Simulation summary

At the r2SCAN meta-GGA level, Ca2Mg3Pd2 (C2/m) shows a shortest Ca–neighbor distance in the first coordination shell of 3.023 Å and a maximum first-shell Ca–neighbour separation r_max of 3.785 Å.